First-principles data

crystal  space group  case  theory  longest distance from Rb to its first shell of neighbours [Å]  change in volume [%]
ordered Cs0.5Rb1.5PBr5  Pmm2  external pressure of 1 GPa  DFT-HSE06  3.877  -8.059